When Pb2YSbO6 (C2/c) is calculated with DFT-r2SCAN, the Sb–O nearest-neighbor distance is 1.99 angstrom, the Y–O nearest-neighbor distance is 2.21 angstrom and the Pb–O nearest-neighbor distance is 2.45 angstrom.
We ran DFT-r2SCAN on Ac3PdO6 (#2) and found that its Pd–O nearest-neighbor distance is 1.96 angstrom and its Ac–O nearest-neighbor distance is 2.40 angstrom.
We ran DFT-r2SCAN on Mg4Ga3 (#176) and found that its Mg–Ga nearest-neighbor distance is 2.84 angstrom.
When CeU4O10 (#139) is calculated with r²SCAN+U, the U–O nearest-neighbor distance is 2.32 angstrom and the Ce–O nearest-neighbor distance is 2.40 angstrom.
When YRh2Ga2 (#129) is calculated with DFT-r2SCAN, the Rh–Ga nearest-neighbor distance is 2.42 angstrom and the Y–Rh nearest-neighbor distance is 3.15 angstrom.
When C13H4O2S5 (#2) is calculated with r²SCAN+rVV10, the C–H nearest-neighbor distance is 1.08 angstrom, the C–O nearest-neighbor distance is 1.22 angstrom, the dNN(C–C) is 1.35 angstrom and the C–S nearest-neighbor distance is 1.64 angstrom.
We ran DFT-r2SCAN on zinc diphosphide (ZnP2) (#33) and found that its dNN(P–P) is 2.18 angstrom and its Zn–P nearest-neighbor distance is 2.35 angstrom.
When Al3CrS6 (#146) is calculated with DFT-r2SCAN, the Al–S nearest-neighbor distance is 2.38 angstrom and the Cr–S nearest-neighbor distance is 2.39 angstrom.
When Mg3PdGa3Si2 (#189) is calculated with DFT-r2SCAN, the Ga–Si nearest-neighbor distance is 2.53 angstrom, the Pd–Ga nearest-neighbor distance is 2.61 angstrom and the Mg–Pd nearest-neighbor distance is 2.71 angstrom.
When Rb2(O2)Br (#12) is calculated with r²SCAN+rVV10, the dNN(O–O) is 1.33 angstrom, the Rb–O nearest-neighbor distance is 2.88 angstrom and the Rb–Br nearest-neighbor distance is 3.39 angstrom.
When GeSi2As3 (#12) is calculated with r²SCAN+rVV10, the dNN(Si–Si) is 2.33 angstrom, the Si–As nearest-neighbor distance is 2.37 angstrom and the dNN(Ge–Ge) is 2.44 angstrom.
We ran DFT-r2SCAN on HfTiB4 (#71) and found that its dNN(B–B) is 1.78 angstrom, its Hf–B nearest-neighbor distance is 2.44 angstrom and its Ti–B nearest-neighbor distance is 2.44 angstrom.
We ran DFT-r2SCAN on LaTm3S6 (P21/m) and found that its Tm–S nearest-neighbor distance is 2.62 angstrom and its La–S nearest-neighbor distance is 2.94 angstrom.
We ran DFT-r2SCAN on SmCuTeS (#61) and found that its Cu–S nearest-neighbor distance is 2.29 angstrom, its Cu–Te nearest-neighbor distance is 2.58 angstrom and its Sm–S nearest-neighbor distance is 2.82 angstrom.
When Hg4Te2SeS (#121) is calculated with r²SCAN+rVV10, the Hg–S nearest-neighbor distance is 2.58 angstrom, the Hg–Se nearest-neighbor distance is 2.70 angstrom and the Hg–Te nearest-neighbor distance is 2.80 angstrom.
We ran DFT-r2SCAN on Hf6PdTe2 (#189) and found that its Hf–Pd nearest-neighbor distance is 2.66 angstrom and its Hf–Te nearest-neighbor distance is 2.94 angstrom.